Calculated properties

Within r2SCAN shifted to the HSE06 gap, Ag₂O(SeO₄) in Pnnm, orthorhombic is found to have a refractive index at 589 nm (along a) of 0.09, a refractive index at 589 nm (along b) of 1.40 and a refractive index at 589 nm (along c) of 3.79. Ba₄GeSiS₈ in Pmc2₁, orthorhombic was studied in r2SCAN+rVV10, where its bulk modulus equals 40 GPa. Within DFT-PBEsol, InGa3P2Sb2 in C2 (remark: without LO-TO splitting) is found to have a highest zone-center phonon frequency of 350 cm⁻¹. Zr₄InBi₂ in I4̄2d, tetragonal was studied in DFT (r2SCAN), where its volume equals 24 Å³ per atom. Ga2Al3N5 in R3m was studied in DFT-PBEsol (remark: without LO-TO splitting), where its highest zone-center phonon frequency equals 825 cm⁻¹. Within r2SCAN+U+rVV10, CuCdCl₄ in C2/c, monoclinic is found to have a field gradient Vzz (Cu) of -14.9 ×10²¹ V/m², a field gradient's asymmetry (Cu) of 0.15, a quadrupole coupling size (Cu) of 79.1 MHz, a highest NQR line (Cu) of 39.7 MHz, a field gradient Vzz (Cd) of -5.47 ×10²¹ V/m² and a field gradient's asymmetry (Cd) of 0.31. CdTi₂Te₄ in Fd3̄m, cubic was studied in DFT (r2SCAN), where its formation energy equals -0.7 eV per atom. Within r2SCAN+rVV10, RbCuZrTe₃ in P2₁/m, monoclinic is found to have a field gradient Vzz (Rb) of -2.63 ×10²¹ V/m², a field gradient's asymmetry (Rb) of 0.47, a quadrupole coupling size (Rb) of 8.49 MHz, a highest NQR line (Rb) of 4.39 MHz, a field gradient Vzz (Cu) of 1.90 ×10²¹ V/m² and a field gradient's asymmetry (Cu) of 0.03.